Simulation summary

Ni3MgCaB (P6/mmm) was studied in r2SCAN, where its L* value equals 79, its CIE 1976 a* coordinate equals -1, its CIE b* equals 7 and its chroma in the CIE L*a*b* colour space equals 7.
NaSrInF6 (P-31c) was studied in r2SCAN shifted to the HSE06 gap, where its lowest photon energy with direct absorption coefficient α_dir ≥ 1 μm⁻¹ equals 7.92 eV, its computed absorption onset relative to the band gap equals 0.14 eV, its lowest photon energy with direct absorption coefficient α_dir ≥ 10 μm⁻¹ equals 8.36 eV, its 589 nm absorption coefficient due to k-conserving transitions equals 0.00 per μm and its photovoltaic efficiency limit of a 0.5 μm film from direct optical transitions equals 0.0 %.
Tl4KRb3Cl8 (R-3m) was studied in r2SCAN+rVV10, where its abs(C_Q) for K equals 0.321 MHz and its position of the highest-frequency peak in the potassium NQR spectrum equals 0.160 MHz.
BiSe2 (bismuth diselenide) (C2/m) was studied in r2SCAN+rVV10, where its rms atomic displacement of bismuth per Cartesian direction at 0 K equals 0.039 Å and its rms atomic displacement of selenium per Cartesian direction at 0 K equals 0.047 Å.